| Formula | Space group | Theory | Modulus of elasticity in shear [GPa] | Young modulus [GPa] | Poisson ratio | ρ [g/cc] | Hydrostatic bulk modulus [GPa] | Universal elastic anisotropy index |
|---|---|---|---|---|---|---|---|---|
| KBi3O4Br2 | Amm2 | r2SCAN | 23.4 | 59.4 | 0.27 | 7.09 | 38.3 | 1.3 |
| GaMg6O8 | Fm-3m | r2SCAN | 97.3 | 239 | 0.23 | 3.85 | 148 | 0.06 |
| InRh2Ca2 | P4/mbm | r2SCAN | 35.4 | 92.3 | 0.30 | 6.19 | 77.0 | 0.24 |
| CaWF5 | C2/c | r²SCAN+U | 22.2 | 60.4 | 0.36 | 4.74 | 67.8 | 20 |
| Pt5Mg | Cmmm | r2SCAN | 86.8 | 231 | 0.33 | 18.2 | 226 | 0.39 |
| C10H11ClN2O2S | P-1 | r²SCAN+rVV10 | 5.6 | 14.6 | 0.30 | 1.55 | 11.4 | 3.7 |
| Ga2ScLa | P4/mmm | r2SCAN | 36.3 | 92.5 | 0.28 | 5.98 | 68.5 | 2.0 |
| LaBN2 | P-1 | r2SCAN | 60.3 | 156 | 0.30 | 5.78 | 119 | 0.89 |